DFT results

We ran r2SCAN+rVV10 on V₂NbMoTe₈ [#25] (remark: doubtful: the cells may be in different spin or electronic states, so their differences needn't come from the stated change) and found that its magnetization M is 0.22 μ_B/atom.
We ran r2SCAN+U+rVV10 on Li₂VI₄ [#65] and found that its magnetization M is 0.00 μ_B/atom.
When double perovskite Ba₂LuReO₆ is calculated with DFT-r2SCAN, the magnetization M is 0.00 μ_B/atom.
When Li₂MnTeO₆ [#5] is calculated with DFT-PBEsol, the magnetization M is 0.30 μ_B/atom.